First-principles data

crystal & space group & system & theory & result \\
\hline
La$_2$BiInO$_7$ & Imma & holes & HSE06 with spin–orbit coupling & S at carrier concentration 1e+18 cm⁻³ and T = 600 K 642 uV/K; S at carrier concentration 1e+19 cm⁻³ and T = 600 K 444 uV/K; S at carrier concentration 1e+20 cm⁻³ and T = 600 K 252 uV/K; S at carrier concentration 1e+21 cm⁻³ and T = 600 K 87 uV/K \\
Li$_2$Mg$_8$Ni & C2/m & - & r2SCAN meta-GGA & (ρλ)_max (worst transport axis) 14.9 ×10⁻¹⁶ Ω m² \\